{"formula": "Au9CdIn2", "sg": "P-3m1", "xc": "DFT-r2SCAN", "unit-cell volume (12 atoms) [Å³]": 219.2}
{"formula": "Hf4BeB7", "sg": "P-6m2", "xc": "DFT-r2SCAN", "unit cell volume [Å³]": 122.0, "number of atoms in the cell": 12}